r2SCAN predicts that BaBiPtO6 (barium bismuth platinum oxide) (space group P312, no. 149) (remark: may be too low, without LO-TO splitting) has a highest phonon frequency of 643 cm-1.
r2SCAN+rVV10 predicts that SrSb2O4 (space group C2/m) has a highest phonon frequency of 752 cm-1, a highest longitudinal phonon frequency at gamma of 750 cm-1, a mean phonon frequency of 294 cm-1, a Debye temperature of the mean phonon frequency of 565 K, a widest phonon gap of 47 cm-1 and a zero point energy of 54.7 meV/atom.
r2SCAN+U gives Ca2 Mn1 O6 Sb1 (space group P21/m, no. 11) a highest phonon frequency of 761 cm-1, a mean phonon frequency of 346 cm-1, a Debye temperature of the mean phonon frequency of 664 K, a widest phonon gap of 0 cm-1, a zero point energy of 64.4 meV/atom and an isochoric specific heat at 298 K of 0.551 J/(g K).
r2SCAN+U predicts that KFeCr2O8 (potassium iron chromium oxide) (space group C2/m, no. 12) has a highest phonon frequency of 1038 cm-1.
r2SCAN+rVV10 predicts that CsSmS2 (cesium samarium sulfide) (space group R-3m, no. 166) has a highest phonon frequency of 287 cm-1, a highest longitudinal phonon frequency at gamma of 287 cm-1, a mean phonon frequency of 149 cm-1, a Debye temperature of the mean phonon frequency of 285 K, a widest phonon gap of 25 cm-1 and a zero point energy of 27.7 meV/atom.
r2SCAN predicts that grossite (CaAl4O7) has a highest phonon frequency of 1007 cm-1, a highest longitudinal phonon frequency at gamma of 1007 cm-1, a mean phonon frequency of 466 cm-1, a Debye temperature of the mean phonon frequency of 894 K, a widest phonon gap of 0 cm-1 and a zero point energy of 86.7 meV/atom.
r2SCAN+rVV10 gives Sr3US6 (space group R-3c) a highest phonon frequency of 377 cm-1, a mean phonon frequency of 171 cm-1, a Debye temperature of the mean phonon frequency of 328 K, a widest phonon gap of 63 cm-1, a zero point energy of 31.8 meV/atom and an isochoric specific heat at 298 K of 0.336 J/(g K).
r2SCAN predicts that RbBe2F5 (rubidium beryllium fluoride) (space group C2, no. 5) has a highest phonon frequency of 1050 cm-1, a highest longitudinal phonon frequency at gamma of 1050 cm-1, a mean phonon frequency of 385 cm-1, a Debye temperature of the mean phonon frequency of 738 K, a widest phonon gap of 69 cm-1 and a zero point energy of 71.5 meV/atom.